[DFT-r2SCAN] Y2NiAu3Ga4 (space group P-4m2, #115): nearest neighbours (Au–Ga) = 2.48 Å, nearest neighbours (Ni–Ga) = 2.48 Å, nearest neighbours (Y–Ga) = 3.19 Å
[DFT-r2SCAN] Ba2SrWN4 (space group Pmn2_1, #31): electrons per atom (filled shells, Ba 5p) = 5.9, band centre from the valence band top (filled shells, Ba 5p) = -12.19 eV, electrons per atom (filled shells, W 5d) = 3.8, band centre from the valence band top (filled shells, W 5d) = -3.30 eV, electrons per atom (filled shells, N 2p) = 4.4, band centre from the valence band top (filled shells, N 2p) = -1.98 eV
[DFT-PBEsol] NbCoGa2 (space group P4/mmm, #123), uniaxially strained by -1% along [100]: volume = 14 Å³ per atom
[r2SCAN shifted to the HSE06 gap] CuScHfS4 (space group Imma, #74): refractive index at long wavelengths = 2.97, electronic permittivity = 8.84, refractive index at 589 nm = 3.28, birefringence at long wavelengths = 0.055, birefringence at 589 nm = 0.035, onset of direct absorption at 1 per μm = 0.95 eV
[DFT-r2SCAN] CaPdAl3 (space group Pnma, #62): unscreened plasma energy of free electrons = 3.78 eV, least unscreened plasma energy over polarisations = 2.70 eV, lowest plasmon = 14.10 eV, plasmonic quality −ε1/ε2 at 633 nm = 0.18, sunlight absorbed by an opaque piece = 38 %, daylight through a 10 nm film = 25 %
[r2SCAN+rVV10] Li4HgSb2 (space group R-3m): energy above hull = 68 meV/atom, cohesive energy = 2.33 eV/atom, density = 4.38 g/cm³, formation energy with spin-orbit coupling = -0.501 eV/atom
[r2SCAN+rVV10 with HSE06 band edges] YI3(0001)/LaVO4(001) junction: valence offset (film less substrate) = 1.57 eV, conduction offset (film less substrate) = -0.17 eV
[DFT-r2SCAN] TaW6Mo (space group P4/mmm, #123): unscreened plasma energy of free electrons = 6.37 eV, least unscreened plasma energy over polarisations = 6.30 eV, sunlight absorbed by an opaque piece = 38 %, daylight through a 10 nm film = 18 %, width of hyperbolic range = 0.00 eV, mean interband ε2 from 800 to 2500 nm = 28